Calculated properties

r²SCAN run on Co₂Ti₃Zr₄ (C2/m) finished: maximum ρλ over the transport axes = 29.6 ×10⁻¹⁶ Ω m²
r²SCAN run on TiTa2 (P42/mnm) finished: maximum ρλ over the transport axes = 26.5 ×10⁻¹⁶ Ω m²
r²SCAN run on Ga₄Pd₂Sr₃ (C2/m) finished: maximum ρλ over the transport axes = 27.4 ×10⁻¹⁶ Ω m²
r²SCAN run on Zn₅Sc₄Ca (P4/mmm) finished: maximum ρλ over the transport axes = 24.6 ×10⁻¹⁶ Ω m²
r²SCAN run on VTa₂ (Cmcm) finished: maximum ρλ over the transport axes = 38.5 ×10⁻¹⁶ Ω m²
r²SCAN run on IrNiHf (P6₃/mmc) finished: maximum ρλ over the transport axes = 13.8 ×10⁻¹⁶ Ω m²
r²SCAN run on IrRh₂Ta (P4/mmm) finished: maximum ρλ over the transport axes = 11.4 ×10⁻¹⁶ Ω m²
r²SCAN run on Ga₂Zn₂Mg₃ (Immm) finished: maximum ρλ over the transport axes = 19.5 ×10⁻¹⁶ Ω m²
r²SCAN run on CoCrP₂ (P2₁/m) finished: maximum ρλ over the transport axes = 34.2 ×10⁻¹⁶ Ω m²
r²SCAN run on Ni₄HfB₄ (P4₂/nmc) finished: maximum ρλ over the transport axes = 13.4 ×10⁻¹⁶ Ω m²
r²SCAN run on AlCo₈Nb₃ (P3m1) finished: maximum ρλ over the transport axes = 17.1 ×10⁻¹⁶ Ω m², current spin polarisation P = -4 %
r²SCAN run on Al₉Zn₄Y₁₁ (Cmmm) finished: maximum ρλ over the transport axes = 52.5 ×10⁻¹⁶ Ω m²